First-principles data

r2SCAN predicts that SrCaTi₂Ge₂O₁₀ (P2₁) has a rms displacement at 298 K (Sr, a) of 0.103 Å, a rms displacement at 298 K (Sr, b) of 0.069 Å, a rms displacement at 298 K (Sr, c) of 0.128 Å, a rms displacement at 298 K (Ca, a) of 0.093 Å, a rms displacement at 298 K (Ca, b) of 0.075 Å and a rms displacement at 298 K (Ca, c) of 0.118 Å.
r2SCAN predicts that LaY₂TaO₇ (Cmcm) has a rms displacement at 298 K (La, a) of 0.087 Å, a rms displacement at 298 K (La, b) of 0.066 Å, a rms displacement at 298 K (La, c) of 0.057 Å, a rms displacement at 298 K (Y, a) of 0.060 Å, a rms displacement at 298 K (Y, b) of 0.066 Å and a rms displacement at 298 K (Y, c) of 0.071 Å.
r²SCAN+rVV10 gives CdGa₂SnAs₄ (I4̄2m) a rms displacement at 298 K (As, c) of 0.096 Å and a rms displacement at 298 K (As, perpendicular to c) of 0.096 Å.
r2SCAN gives Sr₆Co(CN₂)₂N₃ (P2₁2₁2) a rms displacement at 298 K (Sr, a) of 0.091 Å, a rms displacement at 298 K (Sr, b) of 0.092 Å, a rms displacement at 298 K (Sr, c) of 0.095 Å, a rms displacement at 298 K (Co, a) of 0.081 Å, a rms displacement at 298 K (Co, b) of 0.086 Å and a rms displacement at 298 K (Co, c) of 0.085 Å.
r2SCAN predicts that YSn₂ (Cmcm) has a rms displacement at 298 K (Y, a) of 0.083 Å, a rms displacement at 298 K (Y, b) of 0.087 Å, a rms displacement at 298 K (Y, c) of 0.087 Å, a rms displacement at 298 K (Sn, a) of 0.092 Å, a rms displacement at 298 K (Sn, b) of 0.112 Å and a rms displacement at 298 K (Sn, c) of 0.089 Å.
r²SCAN+U predicts that NiIrF₆ (R3̄) has a rms displacement at 298 K (Ni, c) of 0.082 Å, a rms displacement at 298 K (Ni, perpendicular to c) of 0.087 Å, a rms displacement at 298 K (Ir, c) of 0.073 Å, a rms displacement at 298 K (Ir, perpendicular to c) of 0.078 Å, a rms displacement at 298 K (F, c) of 0.113 Å and a rms displacement at 298 K (F, perpendicular to c) of 0.108 Å.
r2SCAN gives SrMg₂(PO₄)₂ (P3̄) a rms displacement at 298 K (Sr, c) of 0.095 Å, a rms displacement at 298 K (Sr, perpendicular to c) of 0.111 Å, a rms displacement at 298 K (Mg, c) of 0.093 Å, a rms displacement at 298 K (Mg, perpendicular to c) of 0.099 Å, a rms displacement at 298 K (P, c) of 0.091 Å and a rms displacement at 298 K (P, perpendicular to c) of 0.086 Å.
r²SCAN+rVV10 gives Ba₂ZnSb₂ (Cmc2₁) a rms displacement at 298 K (Sb, a) of 0.097 Å, a rms displacement at 298 K (Sb, b) of 0.108 Å and a rms displacement at 298 K (Sb, c) of 0.120 Å.
r²SCAN+rVV10 gives LiTcO₄·3H₂O (P6₃mc) a rms displacement at 298 K (H, c) of 0.220 Å and a rms displacement at 298 K (H, perpendicular to c) of 0.176 Å.
r2SCAN predicts that double perovskite LiLa₂NbO₆ has a rms displacement at 298 K (Li, a) of 0.138 Å, a rms displacement at 298 K (Li, b) of 0.140 Å, a rms displacement at 298 K (Li, c) of 0.125 Å, a rms displacement at 298 K (La, a) of 0.084 Å, a rms displacement at 298 K (La, b) of 0.084 Å and a rms displacement at 298 K (La, c) of 0.080 Å.
r2SCAN gives Ti₃W(PO₄)₆ (R3) a rms displacement at 298 K (O, c) of 0.118 Å and a rms displacement at 298 K (O, perpendicular to c) of 0.113 Å.
r²SCAN+rVV10 gives Ca2MgBi2 (Cmc21) a rms displacement at 298 K (Bi, a) of 0.096 Å, a rms displacement at 298 K (Bi, b) of 0.111 Å and a rms displacement at 298 K (Bi, c) of 0.151 Å.